DFT results

With DFT-r2SCAN, we obtain for hcp Co (P63/mmc) a unit cell volume of 21.25 Å³, a number of atoms in the cell of 2 and a volume per atom of 10.63 Å³.
With mBEEF, we obtain for TlLi<sub>2</sub>ICl<sub>2</sub> (I-42m) a unit cell volume of 661.8 Å³ and a number of formula units Z of 4.
Calculations on SbSn<sub>2</sub> (P2) with DFT-PBE yield a unit cell volume (Z = 4) of 345.3 Å³ and a volume per atom of 28.77 Å³.
Calculations on NaCoS2 (P-3m1) with DFT-r2SCAN yield a unit cell volume (4 atoms) of 64.56 Å³.
Calculations on lithium metaborate (Cc) with DFT-r2SCAN yield a unit cell volume (48 atoms) of 343.2 Å³.
With DFT-r2SCAN, we obtain for Eu<sub>3</sub>SiO<sub>6</sub> (Cmc2<sub>1</sub>) a unit cell volume of 572.0 Å³, a number of formula units Z of 4 and a volume per atom of 14.30 Å³.
With r2SCAN+rVV10, we obtain for CoTiMoS6 (Pm) a unit cell volume (72 atoms) of 1228 Å³ and a volume per atom of 17.06 Å³.
Calculations on neodymium hexaboride (Pm-3m) with DFT-PBE yield a unit cell volume (7 atoms) of 70.70 Å³.
With vdW-DF-cx, we obtain for Ni<sub>3</sub>PtCo<sub>3</sub>Cu (P-4m2) a unit cell volume (8 atoms) of 89.79 Å³.
Calculations on NaSbTe<sub>2</sub> (Fdd2) with DFT-HSE06 yield a unit cell volume of 1046 Å³ and a number of atoms in the cell of 32.
With HSE12+SOC, we obtain for Mn<sub>2</sub>V (I4/mmm) a unit cell volume (Z = 2) of 67.46 Å³.
Calculations on rock-salt InP (Fm-3m) with optB88-vdW yield a unit cell volume of 175.9 Å³, a number of formula units Z of 4 and a volume per atom of 21.99 Å³.
Calculations on AlGaBeTe<sub>4</sub> (I-4) with DFT-PBEsol yield a unit cell volume of 391.5 Å³ and a number of formula units Z of 2.
With MACE-MPA-0 (machine-learned potential), we obtain for PtGe<sub>3</sub>S<sub>2</sub>Se<sub>2</sub> (Imm2) a unit cell volume (16 atoms) of 328.8 Å³.
With DFT (LDA), we obtain for Al<sub>3</sub>AgNi<sub>2</sub> (P4/mmm) a unit cell volume of 76.35 Å³, a number of atoms in the cell of 6 and a volume per atom of 12.73 Å³.
Calculations on AlIn<sub>6</sub>As<sub>5</sub>Sb<sub>2</sub> (Cm) with PET-OMat-S (machine-learned potential) yield a unit cell volume (Z = 2) of 854.0 Å³.
With DFT-r2SCAN, we obtain for Zn<sub>3</sub>Pt<sub>2</sub>PdZr<sub>3</sub> (P-62m) a unit cell volume of 156.0 Å³, a number of atoms in the cell of 9 and a volume per atom of 17.33 Å³.
With DFT-PBEsol, we obtain for YNaSe<sub>2</sub> (R-3m) a unit cell volume (hexagonal axes, Z = 3) of 299.1 Å³.
With OFR2, we obtain for Zr2Ir (I4/mcm) a unit cell volume (12 atoms) of 239.3 Å³.
Calculations on Mo<sub>3</sub>NbTa<sub>2</sub> (P4/mmm) with DFT-r2SCAN yield a unit cell volume (6 atoms) of 99.84 Å³.
With DFT-PBEsol, we obtain for BaAuGa3 (I4mm) a unit cell volume of 219.9 Å³, a number of atoms in the cell of 10 and a volume per atom of 21.99 Å³.
Calculations on PtLa<sub>2</sub>Ge<sub>3</sub> (Imm2) with HISS yield a unit cell volume of 274.6 Å³ and a number of formula units Z of 2.
Calculations on A15 Nb<sub>3</sub>Te with DFT-r2SCAN yield a unit cell volume (Z = 2) of 146.3 Å³ and a volume per atom of 18.29 Å³.
Calculations on AgAl16O24 (C2/m) with DFT-r2SCAN yield a unit cell volume of 871.7 Å³, a number of formula units Z of 2 and a volume per atom of 10.63 Å³.
Calculations on ZrLaN<sub>2</sub> (R-3m) with MS0 yield a unit cell volume (hexagonal axes, 12 atoms) of 174.2 Å³.
With EAM (force field), we obtain for AlPd<sub>2</sub>Pt (Fmmm) (remark: doubtful) a unit cell volume (Z = 8) of 476.6 Å³ and a volume per atom of 14.89 Å³.
Calculations on Zr<sub>2</sub>Ba<sub>2</sub>Se<sub>3</sub>Te<sub>3</sub> (P-6m2) with DFT-PBEsol yield a unit cell volume (10 atoms) of 312.8 Å³.
With optB88-vdW, we obtain for Sn<sub>3</sub>Pb<sub>5</sub> (R3m) a unit cell volume (hexagonal axes) of 978.1 Å³ and a number of atoms in the cell of 24.
With DFT (LDA), we obtain for Ga<sub>2</sub>CO (I-42d) a unit cell volume (16 atoms) of 190.6 Å³.
Calculations on Pu<sub>7</sub>AsCl<sub>12</sub> (R-3) with r2SCAN+U yield a unit cell volume (hexagonal axes, Z = 3) of 1996 Å³ and a volume per atom of 33.27 Å³.
Calculations on Sn<sub>3</sub>Ti<sub>4</sub>CaO<sub>12</sub> (R-3) with DFT-r2SCAN yield a unit cell volume (hexagonal axes) of 1854 Å³, a number of formula units Z of 6 and a volume per atom of 15.45 Å³.
Calculations on Ba3Zr2SnO9 (Cmmm) with PBE+U yield a unit cell volume of 452.3 Å³, a number of formula units Z of 2 and a volume per atom of 15.08 Å³.